Crystal & Symmetry & Method & Main component V$_{zz}$ of the EFG tensor at Hf [×10²¹ V/m²] & Electric field gradient asymmetry η at the hafnium nucleus & Magnitude of the Hf quadrupole coupling constant [MHz] & Highest pure quadrupole resonance frequency of hafnium [MHz] & Main component V$_{zz}$ of the EFG tensor at Cl [×10²¹ V/m²] & Electric field gradient asymmetry η at the chlorine nucleus \\
\hline
LiAgHfCl$_6$ & P$\bar{3}$1c & r2SCAN & 0.76 & 0.00 & 61.6 & 13.2 & 7.32 & 0.70 \\